Computed values

- orthorhombic H1 In1 O2 in Pmn21: PET-OMat-S (machine-learned potential) volume of the unit cell (Z = 2) 83.57 Å³, volume per atom 10.45 Å³
- ZrRuOsAl in F-43m: LDA unit-cell volume (Z = 4) 237.8 Å³, volume per atom 14.86 Å³
- rhombohedral Li3 S1 Se3 V1 in R3m: r2SCAN unit cell volume (hexagonal axes) 688.2 Å³, number of atoms in the cell 24
- tetragonal Ni5 Pt1 Sn2 in I4/mmm: r2SCAN volume of the unit cell 212.6 Å³, number of formula units Z 2
- K2Pt2B in Fd-3m: PBEsol volume of the unit cell (40 atoms) 856.0 Å³
- orthorhombic Hg3 Mg2 Te5 in F222: HSE06 unit cell volume (40 atoms) 1387 Å³
- rhombohedral Cr1 N1 Zr2 in R-3m: r2SCAN unit cell volume (hexagonal axes) 201.7 Å³, number of atoms in the cell 12
- trigonal Al1 Ga3 P4 in P3m1: GFN1-xTB (tight binding) unit cell volume (8 atoms) 177.8 Å³